Computed values

r²SCAN+SOC run on Mg6Se5S in C2/m, electrons finished: Seebeck coefficient at 900 K and a carrier concentration of 1e+18 cm⁻³ = -587 uV/K, Seebeck coefficient at 900 K and a carrier concentration of 1e+19 cm⁻³ = -389 uV/K, Seebeck coefficient at 900 K and a carrier concentration of 1e+20 cm⁻³ = -201 uV/K, Seebeck coefficient at 900 K and a carrier concentration of 1e+21 cm⁻³ = -62 uV/K
r²SCAN run on Rh3Pt3B2 in Cmcm, No. 63 finished: spectral extent of optical hyperbolicity = 0.00 eV, mean imaginary part of the interband dielectric function from 800 to 2500 nm = 59